Computed values

compound & space group & case & functional & remark & result \\
\hline
La3GaO & P4/mmm & - & HSE06 & - & density of states within about 0.4 eV of the Fermi level 0.719 states/eV per atom \\
Sr2CuGa & R3m & - & HSE06 & - & density of states within about 0.4 eV of the Fermi level 0.641 states/eV per atom \\
rhodium gold nickel germanide (RhAuNi$_2$Ge$_2$) & No. 99 & - & r2SCAN & - & density of states within about 0.4 eV of the Fermi level 0.234 states/eV per atom; highest zone-centre vibration of the computed cell 301.6 cm⁻¹ \\
Ta$_4$V$_6$GeSi & No. 164 & - & PBEsol & - & density of states within about 0.4 eV of the Fermi level 1.019 states/eV per atom \\
HfMn2AsP & P4/mmm & 1 + 1 superlattice & r2SCAN & - & density of states within about 0.4 eV of the Fermi level 0.751 states/eV per atom \\
Ga$_8$N$_3$As$_4$Sb & No. 156 & - & vdW-DF-C09 & - & density of states within about 0.4 eV of the Fermi level 0.119 states/eV per atom \\
Ba-Au-Ag-Sn compound Ba$_2$AuAg$_3$Sn$_4$ & No. 115 & substitutional Pd impurity at the Au site (PdAu), 1 in every 4 substituted & PBEsol & - & density of states within about 0.4 eV of the Fermi level 0.481 states/eV per atom \\
Ca6NiRhCu2 & Pm & - & MS-PBEl & - & density of states within about 0.4 eV of the Fermi level 0.477 states/eV per atom \\
Ba5In2Sn & Fmmm & As substituting for Sn, 1 in 4 & HSE06 & - & density of states within about 0.4 eV of the Fermi level 0.831 states/eV per atom \\
La4ZnAg2Ga & R-3m & R-3m order with 50% unlike pairs & r2SCAN & - & density of states within about 0.4 eV of the Fermi level 0.924 states/eV per atom; energy relative to the R-3m order with 100% unlike pairs -9.547 meV/atom \\
tin germanide (SnGe$_2$) & No. 8 & substitutional In impurity at the Sn site (InSn) (next to 1 Ge and 3 Sn), 1 in every 12 substituted & PBEsol & doubtful: the average over energy may be far from the value at the Fermi level itself, and can even change the other way & density of states within about 0.4 eV of the Fermi level 0.130 states/eV per atom \\
Ta3In & Pm-3n & - & SOGGA11 & - & density of states within about 0.4 eV of the Fermi level 1.230 states/eV per atom \\
La2Au3Zn6 & P31m & - & PBEsol & - & density of states within about 0.4 eV of the Fermi level 0.573 states/eV per atom \\
scandium silver germanide (ScAgGe) & No. 187 & substitutional Al impurity at the Ge site (AlGe), 1 in every 12 substituted & SG4 & - & density of states within about 0.4 eV of the Fermi level 0.335 states/eV per atom \\
manganese titanium vanadium selenide (MnTiVSe$_4$) & No. 8 & all spins aligned parallel & PBEsol & - & density of states within about 0.4 eV of the Fermi level 0.731 states/eV per atom; spin polarisation near the Fermi level 0.39 %; largest spin moment on one atom 3.467 μB \\
Pb6GeSi5 & P3m1 & - & SOGGA & - & density of states within about 0.4 eV of the Fermi level 0.362 states/eV per atom \\